Calculations on cubic CaLaAgAl (space group F4̄3m) with r2SCAN meta-GGA yield an E_above_hull of 73 meV atom⁻¹, a cohesive energy of 3.43 eV per atom, a D(E_F) of 0.71 per eV per atom, a bare Sommerfeld coefficient of 6.72 mJ/(mol K²) and a crystal density of 4.85 g/cm3.